DFT results

Calculations on rhombohedral Ti4GeB4N in R-3m, rhombohedral with DFT-PBEsol yield a cell volume (hexagonal axes) of 604.2 Å³ and a number of atoms in the cell of 60.
Calculations on hexagonal gallium boride GaB2 in P6/mmm, hexagonal with DFT-HSE06 yield a cell volume of 28.01 Å³, a number of formula units Z of 1 and a volume per atom of 9.335 Å³.